Simulation summary

## rhombohedral Nb$_{2}$O$_{12}$Sr$_{7}$ [R-3], (11-20) facet
r2SCAN meta-GGA results
surface energy: 0.88 J/m2

## triclinic C$_{10}$H$_{18}$N$_{2}$O$_{2}$ [P-1]
HSE06 hybrid DFT results
calculated band gap: 5.74 eV

## monoclinic C$_{2}$F$_{2}$InO$_{6}$Rb$_{5}$ [Pm]
r2SCAN meta-GGA results
density: 3.873 g/cm³
mean distance to the nearest neighbour: 1.949 Å
lattice constant a: 7.450 Å
lattice constant b: 6.006 Å
lattice constant c: 7.573 Å
β of the conventional cell: 117.6 °

## orthorhombic FeSSe [Pmn2$_{1}$]
r2SCAN meta-GGA results
energy above hull: 32 meV/atom
cohesive energy: 3.77 eV/atom
density: 6.18 g/cm³

## orthorhombic MnO$_{4}$Se [Pnma], T = 300 K
r2SCAN+U results
cubic forces at classical thermal displacements percent of harmonic: 16
four phonon percent of heat carrying phonons scattering: 14
tunnelling percent of conductivity: 24

## LiGaPaBr6 [P-31c]
r2SCAN+rVV10 results
calculated band gap: 1.22 eV

## tetragonal LaSnTa [P4/nmm]
r2SCAN meta-GGA results
volume: 26.5 Å³/atom

## ZrTiO4 [P2/c], N on O's site, site 4g at 0.26 0.44 0.99, in the growth that favours it most
r2SCAN with HSE06 band edges results
remark: further charges may be stable
formation energy with Fermi level at valence band top (charge +3): -3.18 eV
formation energy with Fermi level at valence band top (charge +2): -1.11 eV
formation energy with Fermi level at valence band top (charge +1): 0.81 eV
formation energy with Fermi level at valence band top (charge 0): 2.80 eV
formation energy with Fermi level at valence band top (charge -1): 4.36 eV